1. SrPtO3 [Cmcm]: r²SCAN (remark: without LO-TO splitting) highest-frequency Γ mode without LO–TO splitting 635 cm⁻¹
2. As2Te5 [C2/m], conduction electrons: HSE06 + SOC thermopower S with 1e+18 carriers/cm³ at 900 K -16 μV/K, thermopower S with 1e+19 carriers/cm³ at 900 K -25 μV/K, thermopower S with 1e+20 carriers/cm³ at 900 K -94 μV/K, thermopower S with 1e+21 carriers/cm³ at 900 K -68 μV/K
3. CrTiVO6 [P42nm]: r²SCAN+U hull distance 52 meV/atom, calculated density 4.55 g cm⁻³
4. ordered LiY7Sn0.5Si7.5 [Pmm2]: r²SCAN incompressibility 85 GPa
5. CrBO3 [R-3c]: r²SCAN+U average on-site force constant of Cr 363 N/m, average on-site force constant of B 614 N/m, average on-site force constant of O 370 N/m
6. Co9B2Ge4 [I-42m], +4.5% strain applied along the [001] axis: r²SCAN mean atomic volume 11 Å³/atom
7. Ba2MgFe2B2P4O18 [P-1]: r²SCAN+U Vzz(Ba) -6.96 ×10²¹ V/m², EFG asymmetry parameter η at the Ba site 0.86, absolute value of the nuclear quadrupole coupling constant of barium 39.7 MHz, frequency of the uppermost Ba NQR line 22.2 MHz, Vzz(Mg) 5.74 ×10²¹ V/m², EFG asymmetry parameter η at the Mg site 0.60
8. PtPdSi2 [P21/m], (010) surface, slab thickness = 7.1 Å: DFT-LDA calculated VBM–CBM gap 0.0 eV
9. Sc2AgCu2 [I4/mmm]: r²SCAN incompressibility 100 GPa
10. Na2ScNpS4 [P2/m]: r²SCAN magnetization 0.26 T
11. Ni4PtGa [Imma]: r²SCAN magnitude of the Pt spin magnetic moment with spin-orbit coupling 0.32 μB, net spin magnetic moment including spin–orbit interaction 2.22 μB per formula unit
12. Ba4SbAs2 [I-42d]: r²SCAN+rVV10 PDOS(EF) of barium 5d orbitals per eV per atom of Ba 0.36, PDOS(EF) of antimony 5s orbitals per eV per atom of Sb 0.012, PDOS(EF) of antimony 5p orbitals per eV per atom of Sb 2.37, PDOS(EF) of arsenic 4s orbitals per eV per atom of As 0.009, PDOS(EF) of arsenic 4p orbitals per eV per atom of As 1.91
13. KScGeSe3 [P21/m]: r²SCAN+rVV10 ΔHf -1.3 eV/atom
14. P3121 GeO2(10-10) on monolayer MoS2: r²SCAN+rVV10 (remark: this method missed its lab check) out-of-plane static permittivity of the film's bulk crystal 6.02, bulk high-frequency dielectric constant of the film material along the film normal 2.99
15. InAsSe3 [Cmc21], electrons: HSE06 + SOC thermopower S with 1e+18 carriers/cm³ at 900 K -585 μV/K, thermopower S with 1e+19 carriers/cm³ at 900 K -394 μV/K, thermopower S with 1e+20 carriers/cm³ at 900 K -227 μV/K, thermopower S with 1e+21 carriers/cm³ at 900 K -107 μV/K
16. CsRbSeO3 [P-3m1]: r²SCAN mean Bader charge on cesium atoms 0.86 e, mean Bader charge on rubidium atoms 0.88 e, mean Bader charge on selenium atoms 1.92 e, mean Bader charge on oxygen atoms -1.22 e
17. GdNi2GeSi [I4mm]: r²SCAN ρλ product along the least favorable axis 11.9 ×10⁻¹⁶ Ω m²
18. ordered ZnW0.5Mo0.5N2 [P-6m2]: GGA-PBEsol mean atomic volume 10 Å³/atom
19. MgIn6WO12 [P-1]: r²SCAN+U effective electron mass at 15° to the [110] direction 0.29 m_0, electron mass transverse to that direction 0.27 m_0
20. SbSiTe4 [P-3]: r²SCAN+rVV10 (remark: the magnetic order is undecided) maximum local magnetic moment 0.35 μB, magnetization 0.02 T, absolute value of the spin polarization at EF 17 %, lowest energy among non-FM spin configurations, referenced to FM 2 meV per magnetic atom
21. Cs2PtC2 [P-3m1]: r²SCAN + SOC (remark: The undoped crystal's own electrons and holes change the coefficient by 10 μV/K or more up to 10¹⁸ per cm³ at 900 K, and the second set's often at heavier doping and lower temperature too. Those values hang on the gap, and on giving electrons and holes the same relaxation time. r2SCAN usually makes a gap too narrow. HSE06 gives these bands a gap of 1.53 eV) thermopower S (undoped, T = 600 K) 5 μV/K, thermopower S (undoped, T = 900 K) 21 μV/K
22. In2AlN3 [Cmc21]: the Bethe-Salpeter equation for an X-ray absorption spectrum (on r²SCAN's bands) (remark: at one of N's 2 sites) BSE absorption cross-section at the first N K-edge peak 2.28 Mb
23. GeSi8C9 [P63cm]: r²SCAN r2SCAN high-frequency relative permittivity 6.72
24. Bi2Mg5NiO9 [Aem2]: PBE0 magnetic moment 0.0 μB/atom